First-principles data

Compound; Space group; System; Method; Result
TaW2AlC2; P63/mmc; -; hybrid DFT (HSE06); density of electronic states g(E) within roughly 0.4 eV on either side of the Fermi level 0.398 states/eV per atom
Ca2Zn2In3; Cmcm, #63; -; DFT (r2SCAN); "mean Bader basin volume V_Bader of Ca 15.7 Å^3; mean Bader basin volume V_Bader of Zn 21.5 Å^3; mean Bader basin volume V_Bader of In 32.9 Å^3"
AgMg2GaS4; Pmn21, #31; temperature: 600, bands: hse06, carriers: holes, doping: 19; perturbation theory (r2SCAN); clamped-ion permittivity ε∞ used for AMSET transport calculations 4.7
TaNb14Pd; Cmmm; -; DFT (r2SCAN); "shear modulus 40.5 GPa; E-modulus 113 GPa; Poisson's ratio 0.40; density ρ 9.28 g/cm^3; bulk modulus 180 GPa; universal anisotropy index (5G_V/GR + KV/KR − 6) 0.74"